First-principles data

1. KLaO2 (R-3m): DFT-PBEsol unit cell volume (hexagonal axes, 12 atoms) 218.2 Å³
2. TiSiN2 (Pmma): DFT-r2SCAN unit cell volume 155.5 Å³, number of atoms in the cell 16
3. VFe (C2/c): DFT-PBEsol unit cell volume (Z = 4) 91.54 Å³, volume per atom 11.44 Å³
4. TmV17B36 (Pmmm): DFT-r2SCAN unit cell volume (54 atoms) 429.8 Å³, volume per atom 7.960 Å³
5. Ti3Ru (Pm-3n): DFT-PBEsol unit cell volume (Z = 2) 121.2 Å³
6. V6MnGa5 (Cmmm): DFT-r2SCAN unit cell volume 338.6 Å³, number of formula units Z 2, volume per atom 14.11 Å³
7. Co3RhAl4 (Im-3m): DFT-r2SCAN unit cell volume 188.9 Å³, number of atoms in the cell 16
8. Al7GaAs8 (Pm): DFT (LDA) unit cell volume (16 atoms) 359.1 Å³
9. C4H10N2S4 (P21/c): HSE06+D3(BJ) unit cell volume 488.8 Å³, number of atoms in the cell 40
10. Cs2Au2Br3Cl3 (Fmm2): PET-OMAD-S (machine-learned potential) unit cell volume 1233 Å³, number of formula units Z 4, volume per atom 30.83 Å³
11. Rb3PbMn2Br9 (P-3m1): r²SCAN+U+rVV10 unit cell volume (15 atoms) 500.1 Å³
12. C8H18N2O4 (C2/m): rVV10 unit cell volume 517.3 Å³, number of atoms in the cell 64
13. Co3Sn3Si (Cm): PET-OMat-S (machine-learned potential) unit cell volume 238.3 Å³, number of formula units Z 2
14. NbNi2Ga (P4/mmm): DFT (LDA) unit cell volume 49.78 Å³, number of formula units Z 1
15. Cu2Se (Pn-3m): BLYP unit cell volume (6 atoms) 155.8 Å³, volume per atom 25.96 Å³
16. CoAuCuSn3 (P-3m1): PET-OMat-S (machine-learned potential) unit cell volume 236.9 Å³, number of atoms in the cell 12
17. LaPtAl11 (C2/m): DFT-r2SCAN unit cell volume 450.6 Å³, number of formula units Z 2
18. Sr2TiRuO6 (P4/mmm): DFT-HSE06 (remark: doubtful: a missing or small moment may come from starting with too little spin, or none) unit cell volume 118.4 Å³, number of atoms in the cell 10
19. SrSi2 (P-3m1): MACE-MPA-0 (machine-learned potential) unit cell volume (3 atoms) 69.96 Å³
20. NaIn2GaI4 (P2/m): rev-vdW-DF2 unit cell volume (8 atoms) 308.5 Å³
21. TaV4S8 (C2/m): PET-OMat-S (machine-learned potential) (remark: doubtful: it relaxed to a cell whose proportions differ from the given one's by over 8%) unit cell volume 442.3 Å³, number of formula units Z 2
22. MgO (Fm-3m): rev-vdW-DF2 unit cell volume 75.25 Å³, number of atoms in the cell 8
23. Co2HfSi2 (I4/mmm): MACE-MPA-0 (machine-learned potential) unit cell volume (Z = 2) 134.9 Å³
24. Mg2SSe (P-4m2): AM05 unit cell volume (4 atoms) 98.05 Å³